## NbMnAu2 (space group P4/mmm)
r²SCAN results
unscreened intraband plasma energy: 5.18 eV
lowest principal unscreened plasma frequency: 2.80 eV
lowest plasmon energy: 11.95 eV
−ε_1/ε_2 at 633 nm: 0.32
solar-weighted absorptance of an optically thick sample: 35 %
visible light transmittance of a 10 nm film: 25 %

## Sn₂Si₃Ge₃ (space group Pm), +2% [001] uniaxial strain
r²SCAN results
remark: doubtful: the gap is so narrow that the bands may be crossed or inverted
calculated minimum direct band gap: 0.019 eV

## TlZnAsO4 (space group P21)
r²SCAN results
frequency of the most intense Raman mode: 835 cm-1
percentage of the total Raman spectral area in the strongest line: 14
absolute Raman efficiency of the dominant peak: 99 ×10⁻⁹ per cm per sr
Raman efficiency summed over all modes: 710 ×10⁻⁹ per cm per sr
isotropic average of the electronic dielectric tensor: 3.54

## BaCaTe2 (space group R3m)
rSCAN results
remark: doubtful: it includes the strain energy of another functional's geometry
enthalpy of formation: -1.90 eV per atom

## CaRh2 (space group Fd-3m)
r²SCAN results
wavelength at the reflectance minimum: 400 nm
dip reflectivity R_dip: 55 %

## CsCl-type NiAl
vdW-DF2 results
B_0: 142 GPa
experimental value: bulk modulus 166 GPa

## Ca₃(BO₃)₂ (space group P1̄)
r²SCAN results
shear modulus G: 45.7 GPa
elastic modulus: 117 GPa
Poisson coefficient: 0.28
D_calc: 3.09 g/cm3
incompressibility K: 87.9 GPa
universal anisotropy factor A_U: 2.1
experimental value: Ca3(BO3)2 (takedaite, R-3c): density 3.1 g/cm³ (measured specific gravity)

## amorphous Al62Si38 oxide
r²SCAN results
remark: a learned potential made the glass
static relative permittivity: 6.453

## InSbSTe2 (space group Cm)
GGA-PBEsol results
mean distance between the indium site and the 6 closest atoms: 3.042 Å

## Ba₃Zn₅In₂O₁₁ (space group F4̄3m), V_Ba[0] defect, Ba-rich
r²SCAN results
E_f: 7.82 eV

## Hf₂InC MAX phase, dilute Ag impurity
r²SCAN results
remark: it replaces In
solution energy E_sol at solute saturation: 0.63 eV
solute relaxation volume: -0.6 Å³ per solute atom

## HgThV₂O₈ (space group I4̄m2)
r²SCAN results
enthalpy of formation: -2.61 eV per atom

## Na₂HgZrSe₄ (space group P2/m)
r2SCAN+rVV10 shifted to the HSE06 gap results
static index of refraction (electronic only): 2.94
optical permittivity ε_opt: 8.63
refractive index n (λ = 589 nm): 3.81
Δn(λ → ∞): 0.521
refractive-index anisotropy at 589 nm: 1.509
photon energy at which the direct absorption coefficient reaches 1 μm⁻¹: 1.12 eV

## Ni₄InSb (space group P6̄m2)
r2SCAN+rVV10 results
B_0: 169 GPa

## SrCa3Mg2Ir2O12 (space group Pn-3)
HSE results
calculated direct band gap: 1.52 eV

## CsMnThS₃ (space group Cmcm)
r2SCAN+rVV10 results
magnitude of C_Q(Mn): 43.6 MHz
highest-frequency Mn NQR line: 11.6 MHz
main component V_zz of the EFG tensor at Th: 18.8 ×10²¹ V/m²
electric field gradient asymmetry η at the thorium nucleus: 0.50
magnitude of C_Q(Th): 1411 MHz
highest-frequency Th NQR line: 405 MHz

## Ba₆SrCa₂Zn₃ (space group Cmm2), +1.5% isotropic strain within the (001) plane
mBEEF results
DOS within ~0.4 eV of E_F: 1.155 states/eV per atom

## Ba₃MnN₃ (space group P6₃/m)
r2SCAN + SOC results
anisotropy constant K: 0.23 MJ/m³
MAE: 0.22 meV per magnetic atom

## MgZrZn3 (space group Cmcm)
r²SCAN results
magnitude of C_Q(Zr): 51.7 MHz
highest-frequency Zr NQR line: 15.4 MHz

## Rh2In2Sn (space group P-3m1)
r2SCAN+SOC results
V/N: 19.1 A^3/atom

## AgIn₃Sb₂Te₂ (space group P4̄m2), temperature: 300
Boltzmann equation in the hybrid HSE06 results
remark: k-mesh untested
average lattice thermal conductivity at 300 K from the Boltzmann transport equation (HSE06): 3.44 W/m-K
lowest directional lattice thermal conductivity at 300 K from the Boltzmann transport equation with HSE06: 2.35 W/m-K
ratio of largest to smallest principal lattice thermal conductivity at 300 K from the phonon Boltzmann equation at the HSE06 level: 1.69

## Ag₄TiTe₄ (space group I4̄2m)
r2SCAN+rVV10 and r2SCAN results
remark: signs depend on the cell's orientation
piezoelectric stress coefficient e14: -0.21 C/m2
piezoelectric stress coefficient e36: -0.10 C/m2

## zinc-blende ZnS (space group F-43m), Cl on S's site next to interstitial H
HSE results
binding energy (positive if bound) for Cl_S[+1] + Hᵢ[-1] ⇌ (Cl_S–Hᵢ)[0]: 0.96 eV

## LiTaO₃ (space group Pnma), Ta_Li defect
r2SCAN with HSE06 band edges results
remark: further charges may be stable
zero-phonon line for hole capture in charge state +3: 3.14 eV
d_FC (hole capture, initial charge state +3): 0.77 eV
mean phonon energy ħω for hole capture at q = +3: 73 meV
lower-bound Huang-Rhys factor for capture of a hole by the defect with charge +3: 10.5
crossing-point barrier for nonradiative multiphonon hole capture by the center in charge state +3: 1.83 eV
photoluminescence peak energy for radiative recombination of a valence-band hole with the defect in charge state +3: 2.37 eV